Calculated properties

r²SCAN gives YMg6Ag6 in Immm a Re(ε) at 633 nm of -15 and an optical dielectric constant (imaginary part, 633 nm) of 7.4.
r²SCAN predicts that cubic TiRhIrGa in F$\bar{4}$3m has a Re(ε) at 633 nm of 15 and an optical dielectric constant (imaginary part, 633 nm) of 22.
r2SCAN+rVV10 predicts that orthorhombic Tl$_{4}$Se$_{2}$S in Cmcm has a Re(ε) at 633 nm of 8.6 and an optical dielectric constant (imaginary part, 633 nm) of 7.7.
r²SCAN gives rhombohedral Y$_{2}$Fe$_{3}$Co in R$\bar{3}$m a Re(ε) at 633 nm of -4.4 and an optical dielectric constant (imaginary part, 633 nm) of 22.
r²SCAN gives Mg2Au4Zn in C2/m a Re(ε) at 633 nm of -19 and an optical dielectric constant (imaginary part, 633 nm) of 12.
r²SCAN predicts that orthorhombic Y$_{2}$Ag in Cmcm has a Re(ε) at 633 nm of -1.6 and an optical dielectric constant (imaginary part, 633 nm) of 14.
r²SCAN predicts that tetragonal BaMgPt$_{2}$Ga in I$\bar{4}$m2 has a Re(ε) at 633 nm of -6.6 and an optical dielectric constant (imaginary part, 633 nm) of 13.
r²SCAN gives tetragonal RhAg$_{8}$ in I4/mmm a Re(ε) at 633 nm of -18 and an optical dielectric constant (imaginary part, 633 nm) of 17.
r²SCAN gives Cu12GaAl3 in P4/mmm a Re(ε) at 633 nm of -8.3 and an optical dielectric constant (imaginary part, 633 nm) of 4.1.
r²SCAN predicts that cubic Ir$_{2}$FeAl in Fm$\bar{3}$m has a Re(ε) at 633 nm of 18 and an optical dielectric constant (imaginary part, 633 nm) of 22.
r²SCAN gives rhombohedral Ag$_{8}$Ga$_{6}$Sn in R$\bar{3}$ a Re(ε) at 633 nm of -25 and an optical dielectric constant (imaginary part, 633 nm) of 20.
r²SCAN predicts that orthorhombic TaNiB$_{2}$ in Pnma has a Re(ε) at 633 nm of 2.0 and an optical dielectric constant (imaginary part, 633 nm) of 21.